ErAgGe (P-62m) / PBE (remark: 4f moments left out) / net magnetic moment per formula unit: 0.00 μB
MnCu6Al (P-6m2) / r2SCAN / magnetic moment: 0.00 μB/formula unit
lacunar spinel GaV4S8 (F-43m) / PBEsol / magnetic moment: 0.00 μB/formula unit
yttrium dichloride (YCl2) (R3m) / r²SCAN+D4 (remark: the magnetic order is undecided) / net magnetic moment per formula unit: 1.00 μB
manganese phosphorus triselenide (MnPSe3) (C2/m) / LDA (remark: other calculations of this phase find no net moment) / net magnetic moment: 4.62 μB per formula unit
lithium gallium hydride (LiGaH4) (I-4) / r2SCAN / magnetic moment: 0.00 μB/formula unit
Ba2Sr2MnFeTaWO12 (P-4) / r2SCAN / magnetic moment: 0.00 μB per formula unit
Co2Pt2SiGe (P3m1) / SCAN (remark: another spin order may be lower) / total magnetic moment: 2.19 μB per formula unit
BiAuO2 (Immm) / r²SCANh / magnetic moment: 0.00 μB per formula unit
Ba2CdCrO6 (Fm-3m) / r²SCAN+U / magnetic moment: 0.00 μB/formula unit
CuH4TeO6 (C2) / PBE / total spin moment per formula unit: 0.00 μB
K2WO4 (C2/m) / r2SCAN / magnetic moment: 0.00 μB/formula unit
La2Mn2O3Se2 (I4/mmm) / LAK / magnetic moment: 0.00 μB per formula unit
KAg3O2 (Fd-3m) / r2SCAN / magnetic moment per formula unit: 0.00 μB
InAlO3 (P63/mmc) / r2SCAN / total spin moment: 0.00 μB per formula unit
PdVS2 (P63/mmc) / r2SCAN / net magnetic moment per formula unit: 0.00 μB
CdFe2TiO6 (R3) / PBE+U / net moment: 0.00 μB per formula unit
TiPt6Ge6 (P6/mmm) / HSE06 (remark: another spin order may be lower) / net moment: 1.61 μB per formula unit
Na6FeCl8 (Fm-3m) / r²SCAN+U (remark: the magnetic order is undecided) / magnetic moment: 0.00 μB per formula unit
AgFe(SO4)2 (C2/m) / r²SCAN+U / net magnetic moment per formula unit: 0.00 μB
Ba4Ru3O10 (Cmce) / MS2 / magnetic moment: 4.00 μB/formula unit
IrRh2Co4 (Imm2) / HSE06 (remark: another spin order may be lower) / magnetic moment: 11.17 μB per formula unit
CuRuTaO6 (P42nm) / r2SCAN / magnetic moment: 0.00 μB per formula unit
FeIrO4 (Cmmm) / r2SCAN / net moment: 3.11 μB per formula unit
Zn(NO3)2·2H2O (P21/c) / r²SCAN+D4 / total magnetic moment per formula unit: 0.00 μB
Ni7Fe10O24 (P-1) / r2SCAN / total spin moment per formula unit: 0.00 μB
MgTaOsGa (F-43m) / r2SCAN / net moment: 0.00 μB/formula unit
ThCr2Si2-type GdIr2Si2 / HSE06 / magnetic moment per formula unit: 0.00 μB
Ba3FeSb2O6 (P-3m1) / LDA (remark: another spin order may be lower) / net magnetic moment per formula unit: 3.91 μB
ZrMn2Co2Cu (Imm2) / AM05 (remark: not the ground state) / magnetic moment per formula unit: 3.36 μB
La3Ru2Ge3 (Cmcm) / r2SCAN / magnetic moment: 0.00 μB/formula unit
Be6SiP2S (P-4m2) / r²SCAN+rVV10 / net magnetic moment: 0.00 μB per formula unit